Computed values

Compound, Symmetry, Method, Calculated band gap [eV]
monoclinic AuKRbP, P21/m, r2SCAN+D4, 1.12